Computed values

According to PET-OMat-S+D3(BJ) (machine-learned potential), MgHg₅Se₄Te₂ [P31m, no. 157] has a unit cell volume of 368.7 Å³, a number of formula units Z of 1 and a volume per atom of 30.72 Å³.
At the HSE level, Ba₄Ga₆O₁₃ [Iba2, no. 45] shows a unit cell volume of 1458 Å³ and a number of atoms in the cell of 92.
According to SevenNet-l3i5 (machine-learned potential), Ru6Ir [P-3m1] has a unit cell volume of 196.2 Å³, a number of atoms in the cell of 14 and a volume per atom of 14.01 Å³.
At the PET-OMat-S (machine-learned potential) level, Nb₂Co₅Rh [I4/mmm, no. 139] shows a unit cell volume (16 atoms) of 202.4 Å³ and a volume per atom of 12.65 Å³.
According to EAM (force field), AgTaW₂ [Cmm2, no. 35] has a unit cell volume of 136.2 Å³ and a number of atoms in the cell of 8.
According to OFR2, Ta2MoAlN2 [P4/nmm] has a unit cell volume (12 atoms) of 145.7 Å³.
At the GGA-PBEsol level, Fe₂Cu₃ [I4/mmm, no. 139] shows a unit cell volume of 112.9 Å³ and a number of formula units Z of 2.
At the r²SCAN level, Fe₄Al₃GaGe₄ [I4mm, no. 107] shows a unit cell volume of 338.5 Å³ and a number of formula units Z of 2.
According to PBE+U, BaMn₃SnO₉ [P6̄c2, no. 188] has a unit cell volume (28 atoms) of 458.1 Å³.
At the LDA level, Zr3Cu2 [I4/mmm] shows a unit cell volume (10 atoms) of 171.4 Å³ and a volume per atom of 17.14 Å³.
According to PET-OMat-S (machine-learned potential), Mn5Co3N2 [Pmm2] has a unit cell volume of 106.7 Å³, a number of formula units Z of 1 and a volume per atom of 10.67 Å³.
According to optB86b-vdW, Bi₂O₂Se [I4/mmm, no. 139] has a unit cell volume (Z = 2) of 186.7 Å³.
According to r2SCAN+rVV10, SiSe₃ [Pc, no. 7] has a unit cell volume (Z = 8) of 894.7 Å³.
According to MACE-MPA-0 (machine-learned potential), CsBiSSe [R3m, no. 160] has a unit cell volume (hexagonal axes) of 401.6 Å³ and a number of formula units Z of 3.
According to r²SCAN, CdSb₂ [Pna2₁, no. 33] has a unit cell volume (Z = 4) of 432.1 Å³.
At the revPBE level, Ag [Fm-3m] shows a unit cell volume of 73.64 Å³ and a number of atoms in the cell of 4.